First-principles data

Q: What does DFT-HSE06 give for AgBaP (P6$_3$/mmc, No. 194)?
A: The unit cell volume is 156.8 Å³, the number of atoms in the cell is 6 and the volume per atom is 26.13 Å³.

Task: estimate the DFT (LDA) result for Pb$_3$S$_2$Se (P$\bar{3}$m1, No. 164).
Answer: cell volume (Z = 1) 157.9 Å³ and volume per atom 26.32 Å³